Q: What does DFT (r2SCAN) give for In₃Pt₂Ba [Cmcm, no. 63]?
A: The total magnetic moment is 0.00 μB/formula unit.

Q: What does r²SCAN+U give for VAlLiO₄ [Imma, no. 74]?
A: The total magnetic moment is 0.00 μB/formula unit.

Task: estimate the DFT-PBEsol result for Ni₃Eu₂ [P3̄m1, no. 164] (remark: another spin order may be lower).
Answer: total magnetic moment 13.89 μB/formula unit

Q: What does DFT (r2SCAN) give for CsTi2Cu2As4 [C222]?
A: The total magnetic moment is 0.00 μB/formula unit.

Q: What does PBEsol+SOC give for TiHfFeLiO₆ [R3, no. 146] (remark: another spin order may be lower)?
A: The total magnetic moment is 5.00 μB/formula unit.

Task: estimate the DFT (r2SCAN) result for NiSnP [Pbca].
Answer: total magnetic moment 0.00 μB/formula unit

Q: What does DFT-PBEsol give for Fe₆SiGe₂ [P6̄2m, no. 189]?
A: The total magnetic moment is 11.92 μB/formula unit.

Q: What does r²SCAN+rVV10 give for Sn₃TiSb₅ [Pmmm, no. 47]?
A: The total magnetic moment is 0.00 μB/formula unit.

Task: estimate the DFT-PBEsol result for Ni₃Co₃Cu₂ [P4̄m2, no. 115] (remark: another spin order may be lower).
Answer: total magnetic moment 6.61 μB/formula unit

Task: estimate the DFT (r2SCAN) result for Tc₂N [P6₃/mmc, no. 194].
Answer: total magnetic moment 0.00 μB/formula unit

Task: estimate the PBE0 result for m-ZrLi₂O₃.
Answer: total magnetic moment 0.00 μB/formula unit

Q: What does r²SCAN+U+rVV10 give for TaTi₄O₈ [C2/m, no. 12]?
A: The total magnetic moment is 1.00 μB/formula unit.

Q: What does DFT (r2SCAN) give for Ga15MoN16 [Cm] (remark: the magnetic order is undecided)?
A: The total magnetic moment is 0.00 μB/formula unit.

Q: What does DFT (r2SCAN) give for TlNaKRbF₆ [P2₁, no. 4]?
A: The total magnetic moment is 0.00 μB/formula unit.

Task: estimate the r²SCAN+rVV10 result for Y2Se3 [P-3m1].
Answer: total magnetic moment 0.00 μB/formula unit

Q: What does DFT (r2SCAN) give for FeAlO₃ [R3c, no. 161] (remark: not the ground state)?
A: The total magnetic moment is 5.0 μB/formula unit.

Q: What does DFT (r2SCAN) give for FeSiN₂ [Pna2₁, no. 33]?
A: The total magnetic moment is 0.00 μB/formula unit.

Task: estimate the r²SCAN+rVV10 result for NpCl3F [C2/m].
Answer: total magnetic moment 3.0 μB/formula unit

Task: estimate the DFT (r2SCAN) result for Mn2PdAu9 [P4/mmm].
Answer: total magnetic moment 0.00 μB/formula unit

Q: What does DFT (r2SCAN) give for NdSb₅O₁₂ [R3̄m, no. 166] (remark: 4f moments left out)?
A: The total magnetic moment is 0.00 μB/formula unit.

Task: estimate the DFT (r2SCAN) result for AuPdLi₂ [I4/mmm, no. 139].
Answer: total magnetic moment 0.00 μB/formula unit

Q: What does HSE12 give for Cu₂Nb [Fd3̄m, no. 227] (remark: another spin order may be lower)?
A: The total magnetic moment is 1.65 μB/formula unit.

Task: estimate the r²SCAN+rVV10 result for CrZn3P4 [Pc].
Answer: total magnetic moment 0.00 μB/formula unit

Q: What does PBEsol+SOC give for Pd₇Co [Fm3̄m, no. 225] (remark: doubtful)?
A: The total magnetic moment is 3.89 μB/formula unit.